First-principles data

SmNi2P2 (I4/mmm) | r²SCAN | enthalpy of formation: -1.09 eV atom⁻¹
Ta2S (P4/nmm), free-standing 2D crystal, 1L | r2SCAN+SOC (remark: doubtful: it includes the strain energy of another functional's geometry) | enthalpy of formation: -0.67 eV atom⁻¹
Zr2Si (P63/mmc) | GGA-PBEsol | enthalpy of formation: -0.67 eV atom⁻¹ [expt.: Zr2Si (tetragonal, I4/mcm): formation enthalpy -208.5 kJ/mol]
YLuNi2In4 (Amm2) | optB86b-vdW (remark: doubtful: it includes the strain energy of another functional's geometry) | enthalpy of formation: -0.45 eV atom⁻¹
ordered K0.5Na0.5BTeO5 (Pna21) | r²SCAN | enthalpy of formation: -1.77 eV atom⁻¹
Mg3S2Te (Immm) | TPSS (remark: doubtful: it includes the strain energy of another functional's geometry) | enthalpy of formation: -1.27 eV atom⁻¹
Sr3P2 (I-42d) | r2SCAN+rVV10 | enthalpy of formation: -1.27 eV atom⁻¹ [expt.: Sr3P2 (phase not stated): formation enthalpy -152 kcal/mol (298 K)]
AgOsOCl4 (P-1) | r2SCAN+rVV10 | enthalpy of formation: -0.80 eV atom⁻¹
HoYRu2B4 (Pmc21) | r²SCAN | enthalpy of formation: -0.67 eV atom⁻¹
natrotantite (Na2Ta4O11) | GGA-PBE | enthalpy of formation: -2.73 eV atom⁻¹
Tl2Pt(IO3)6 (R-3) | r²SCAN | enthalpy of formation: -0.42 eV atom⁻¹
Sc4C2F (R-3m) | SevenNet-l3i5 (machine-learned potential) | enthalpy of formation: -1.20 eV atom⁻¹
YNi4Pt (Cmmm) | r²SCAN | enthalpy of formation: -0.47 eV atom⁻¹
Ag4Ge2Te5 (R-3m) | r2SCAN+rVV10 | enthalpy of formation: 0.02 eV atom⁻¹
LiNb3O8 (C2/c) | LDA (remark: doubtful: it includes the strain energy of another functional's geometry) | enthalpy of formation: -3.04 eV atom⁻¹
Li(NH3)2Br (C2/c) | r2SCAN+rVV10 | enthalpy of formation: -0.66 eV atom⁻¹
Zn2P2Se6 (C2/c) | r2SCAN+U+rVV10 | enthalpy of formation: -0.34 eV atom⁻¹
SbAs3Te6 (P21/m) | r2SCAN+rVV10 | enthalpy of formation: -0.01 eV atom⁻¹
Mn2SnNi9 (P-3m1) | MACE-MPA-0 (machine-learned potential) | enthalpy of formation: -0.13 eV atom⁻¹
La11Ni4Ge6 (C2/m) | r²SCAN | enthalpy of formation: -0.74 eV atom⁻¹
Na2LiCu3C6 (R32) | HSE | enthalpy of formation: 0.29 eV atom⁻¹
InPS2Se2 (P1) | PBEsol+D3 (remark: doubtful: it includes the strain energy of another functional's geometry) | enthalpy of formation: -0.36 eV atom⁻¹
SrLaCuTe3 (P21/m) | r2SCAN+rVV10 | enthalpy of formation: -1.44 eV atom⁻¹
SrSc34O5N30 (I4/m) | r²SCAN | enthalpy of formation: -2.33 eV atom⁻¹